Computed values

tetragonal BiOCl in P4/nmm by HSE06+D3 (remark: the highest of several in any direction) => LO phonon at Γ 564 cm⁻¹